Calculated properties

PBEsol+DMFT run on tetragonal Pt4NiAg [P4/mmm] finished: electronic heat capacity coefficient = 26.442 mJ/(mol K²)
DFT (r2SCAN) run on Sr3CaZn [C2/m] finished: formation energy relative to the convex hull = 48 meV atom⁻¹, E_coh per atom = 1.84 eV per atom, DOS at the Fermi level = 0.80 per eV per atom, bare Sommerfeld coefficient = 9.35 mJ/(mol K²), ρ_calc = 2.68 g cm⁻³
DFT (r2SCAN) run on Ni2Al3 with indium occupying 1 out of 12 aluminum sites finished: relative volume change upon formation from the pure elements = -2.98 %, ΔHf = -0.594 eV/atom, E(compound) − E(competing phases) = 0.024 eV/atom
DFT (r2SCAN) run on orthorhombic Ti4MoNi3 [Pmmm] finished: formation energy relative to the convex hull = 40 meV atom⁻¹, E_coh per atom = 5.09 eV per atom, DOS at the Fermi level = 0.94 per eV per atom, bare Sommerfeld coefficient = 17.76 mJ/(mol K²), ρ_calc = 6.91 g cm⁻³
r2SCAN+U run on orthorhombic ZnFeAlO4 [Imma] finished: Cv(50 K) = 10.5 J/(mol K), Cv(100 K) = 39.2 J/(mol K), Cv(200 K) = 94.5 J/(mol K), Cv(298 K) = 126.7 J/(mol K), Cv(600 K) = 160.3 J/(mol K), Cv(1000 K) = 169.4 J/(mol K)
DFT (r2SCAN) run on YAuSn [P63mc] finished: Cv(50 K) = 34.8 J/(mol K), Cv(100 K) = 58.8 J/(mol K), Cv(200 K) = 70.2 J/(mol K), Cv(298 K) = 72.6 J/(mol K), Cv(600 K) = 74.4 J/(mol K), Cv(1000 K) = 74.7 J/(mol K)
DFT (r2SCAN) run on Cs2AgZnF6 [I4/mmm] finished: formation energy relative to the convex hull = 31 meV atom⁻¹, E_coh per atom = 3.51 eV per atom, DOS at the Fermi level = 0.11 per eV per atom, bare Sommerfeld coefficient = 2.6 mJ/(mol K²), ρ_calc = 5.61 g cm⁻³
r2SCAN, quasi-harmonic to first order, at constant pressure, with the electrons' part, if any run on D022 NbAl3 finished: heat capacity at constant pressure at 300 K (r2SCAN) = 88.0 J/(mol K)